[r²SCAN+rVV10] Ta2WTe2Se4 (P3m1): unit cell volume (Z = 1) = 217.3 Å³
[r²SCAN+U+rVV10] RbCo2SbBr8 (R-3): unit cell volume (hexagonal axes) = 1122 Å³, number of formula units Z = 3, volume per atom = 31.17 Å³
[PET-OMat-S (machine-learned potential)] Na9Si4 (Cmcm): unit cell volume = 1265 Å³, number of formula units Z = 4
[SevenNet-l3i5 (machine-learned potential)] PuH3 (plutonium trihydride) (P6_3/mmc): unit cell volume = 80.25 Å³, number of atoms in the cell = 8